Simulation summary

| Crystal | Symmetry | System | Theory | Remark | Result |
|---|---|---|---|---|---|
| Co3B7O13Cl | R3c | - | r²SCAN+U | without LO-TO splitting | highest zone-center phonon 1385 cm⁻¹ |
| monoclinic Np2ScCs3Se6 | C2/m | - | r²SCAN+rVV10 | - | energy above hull 14 meV/atom; cohesive energy 4.53 eV/atom; density 5.98 g/cm³; formation energy with spin-orbit coupling -1.777 eV/atom |
| monoclinic Mg3Eu2H10 | C2/m | - | r2SCAN | - | bulk over shear modulus 1.67; longitudinal sound speed 4.63 km/s; transverse sound speed 2.67 km/s; mean sound speed 2.96 km/s; Debye temperature 397 K; minimum lattice thermal conductivity 1.1 W/(m K) |
| orthorhombic TiP2S6 | Fdd2 | - | r2SCAN | - | elastic constant (C11) 12.5 GPa; elastic constant (C12) 8.8 GPa; elastic constant (C13) 3.7 GPa; elastic constant (C22) 22.3 GPa; elastic constant (C23) 15.5 GPa; elastic constant (C33) 55.1 GPa |
| monoclinic Ga3AlLa4 | Cm | -2% (001) biaxial strain | CHGNet 0.3.0 (machine-learned potential) | doubtful: it relaxed to a cell whose proportions differ from the given one's by over 8% | lowest optical phonon at the zone centre (negative if imaginary) 34.68 cm⁻¹ |
| monoclinic BiSn2Y6Se3 | C2/m | - | r²SCAN+rVV10 | - | colour CIELAB (L*) 68; colour CIELAB (a*) 0.00; colour CIELAB (b*) 0.00; colour CIELAB (C*) 0.00 |
| C14 WBe2 | P63/mmc | - | PBEsol | - | volume 10.3 Å³ per atom |
| tetragonal Bi2Au | I4/mmm | - | optB86b-vdW | - | density 13.05 g/cm³; states at Fermi level 0.55 per eV per atom |
| rhombohedral NiSiO3 | R-3 | -2.25% axial strain in the [0001] direction | PBEsol | without LO-TO splitting | highest zone-center phonon 765 cm⁻¹ |
| LuMnOTe2 | C2/m | - | HSE06 | - | calculated band gap 0.00 eV |
| Sc6CuZn5 | Cmmm | - | r2SCAN | - | states at the Fermi level 0.74 per eV per atom |
| YBiO2I2 | P4mm | sheet, 2 layers | r²SCAN+D3(BJ) | - | cleavage energy 0.29 J/m² |
| Fe2Rh5Cu | I4/mmm | - | r2SCAN | - | mean Bader basin volume (Fe) 10.1 Å³; mean Bader basin volume (Rh) 15.0 Å³; mean Bader basin volume (Cu) 11.2 Å³ |
| nordenskiöldine (CaSnB2O6) | - | - | r2SCAN | - | lattice thermal conductivity along a at 300 K by the Boltzmann equation in r2SCAN 12.91 W/(m K); lattice thermal conductivity along b at 300 K by the Boltzmann equation in r2SCAN 12.91 W/(m K); lattice thermal conductivity along c at 300 K by the Boltzmann equation in r2SCAN 7.66 W/(m K); free path beyond which half of the heat is carried at 300 K by the Boltzmann equation in r2SCAN 53.9 nm; mean lattice thermal conductivity with one isotope of each element at 300 K by the Boltzmann equation in r2SCAN 11.47 W/(m K); share of the heat-carrying phonons' scattering that is by four-phonon collisions at 300 K by the Boltzmann equation in r2SCAN 4.1 % |
| tetragonal PtNi2Cr | P4/mmm | - | r2SCAN | - | electrons per atom (filled shells, Cr 3d) 5.0; band centre from the Fermi level (filled shells, Cr 3d) -2.37 eV; electrons per atom (filled shells, Ni 3d) 8.8; band centre from the Fermi level (filled shells, Ni 3d) -1.92 eV; electrons per atom (filled shells, Pt 5d) 9.0; band centre from the Fermi level (filled shells, Pt 5d) -4.16 eV |
| amorphous ZrO2-Al2O3 (molar ratio 96.9:3.1) | - | - | r²SCAN+rVV10 | a learned potential made the glass | density 5.402 g/cm³; Young's modulus 142.634 GPa; mean coordination of the cations 6.471; mean bond length 2.120 Å; formation energy -3.642 eV/atom |